Computed values

| formula | space group | theory | unit cell volume (hexagonal axes) [Å³] | number of atoms in the cell |
|---|---|---|---|---|
| Co3Ag2Cu2 intermetallic | No. 160 | EAM (force field) | 280.5 | 21 |